Calculated properties

| Crystal | Space group | Method | Cell volume V (18 atoms) [Å³] |
|---|---|---|---|
| Sc5TiAl3 | P6_3/mcm, hexagonal | r²SCAN | 371.0 |